Computed values

| Formula | Space group | Functional | Result |
|---|---|---|---|
| Ca$_2$MgRh$_2$ | P4/mbm, No. 127 | r²SCAN | G 31.4 GPa; Young's modulus 81.0 GPa; Poisson's coefficient ν 0.29; ρ 4.86 g/cm3; bulk modulus B 64.7 GPa; universal anisotropic index 0.16 |
| Ta$_4$SnB$_3$ | P6$_3$/mmc, No. 194 | r²SCAN | G 129 GPa; Young's modulus 321 GPa; Poisson's coefficient ν 0.25; ρ 12.9 g/cm3; bulk modulus B 210 GPa; universal anisotropic index 0.17 |
| Zr$_3$TaS$_8$ | R$\bar{3}$m, No. 166 | r²SCAN+rVV10 | G 22.4 GPa; Young's modulus 56.7 GPa; Poisson's coefficient ν 0.27; ρ 4.42 g/cm3; bulk modulus B 31.5 GPa; universal anisotropic index 8.7 |
| W$_2$N$_3$ | Cm, No. 8 | r²SCAN+rVV10 | G 201 GPa; Young's modulus 490 GPa |